Calculated properties

DFT (r2SCAN) gives monoclinic Fe$_2$Pd$_8$As (C2/m) a volume per atom of 15 Å³/atom.
DFT (r2SCAN) gives monoclinic Bi$_2$ScRhO$_6$ (P2$_1$/c) an effective hole mass parallel to b of 1.3 m_e, a valence-band hole effective mass at an angle of 8° to the reciprocal axis a* of 1.4 m_e and an effective hole mass along a direction tilted 8° from the c axis of 2.2 m_e.
r2SCAN+U predicts that monoclinic InGaCrF$_6$ (C2) has an electron effective mass m* along a direction tilted 6° from the reciprocal axis a* of 2.4 m_e, a conduction-band effective mass along b of 2.8 m_e and an electron effective mass m$_e$* at 6° from c of 3.1 m_e.
r2SCAN shifted to the HSE06 gap predicts that orthorhombic LaMg$_3$As$_3$ (Pnma) has a refractive index n (λ → ∞) of 3.17, a high-frequency dielectric constant ε$_∞$ of 10.0, a refractive index n (λ = 589 nm) of 4.01, a long-wavelength Δn of 0.104, an optical anisotropy Δn (589 nm) of 0.276 and a direct absorption edge (α = 1 μm⁻¹) of 1.64 eV.